First-principles data

Bi1 Rh1 Se1 in P213, No. 198, Br_Se center, in the growth that favours it most
functional: r2SCAN with HSE06 band edges
remark: further charges may be stable
formation energy for EF in the middle of the band gap: 0.60 eV